We ran DFT-r2SCAN on Ti3Mo3Ge2Si (space group P-62m) and found that its resistivity rise at 300 K is 0.37 % per K, its resistivity at 77 K is 15 μΩ cm, its resistivity of 8nm wire along best of three axes at 300 K is 66 μΩ cm, its current weighted mean free path at 300 K is 1.5 nm, its Drude lifetime at 300 K is 4.6 fs and its electronic thermal conductivity by Wiedemann Franz at 300 K is 6.5 W/(m K).

We ran r2SCAN with HSE06 band edges on W on Ta's site in NaBa3TaO6 (space group R-3c) and found that its unpaired electrons (charge +1) is 0.00, its unpaired electrons (charge 0) is 1, its unpaired electrons (charge -1) is 2 and its unpaired electrons (charge -2) is 3.

When the (001) surface of LaNiSnSi (space group Cmcm) (6.5 Å film) is calculated with DFT-r2SCAN, the density of states within about 0.2 eV of the Fermi level is 0.761 states/eV per atom.

When NaVMoO6 (space group Cm, #8) is calculated with DFT-r2SCAN, the electrons per atom (filled shells, V 3d) is 2.9, the band centre from the valence band top (filled shells, V 3d) is -2.72 eV, the electrons per atom (filled shells, Mo 4d) is 3.3, the band centre from the valence band top (filled shells, Mo 4d) is -4.12 eV, the electrons per atom (filled shells, O 2p) is 4.7 and the band centre from the valence band top (filled shells, O 2p) is -2.14 eV.

When NiAu2Zn5 (space group I4/mmm) is calculated with DFT-r2SCAN, the states at the Fermi level is 0.24 per eV per atom.

We ran DFT-HSE06 on the Al_{Hf}-La_{Hf} complex in monoclinic hafnium dioxide (space group P21/c, #14) and found that its binding energy (positive if they attract) (Fermi level at mid-gap) is 0.42 eV and its binding energy (positive if they attract) (Fermi level at the conduction band's bottom) is 0.42 eV.

When the Pm-3m Ti3InN(100)/Pm-3m BaZrO3(100) interface is calculated with r2SCAN+rVV10, the shortest distance across is 2.07 Å and the interface dipole is 1.14 eV.

When a small electron polaron in rhombohedral tetraboron carbide is calculated with DFT-r2SCAN (remark: no self-trapped carrier was found), the trapping energy is 0.00 eV.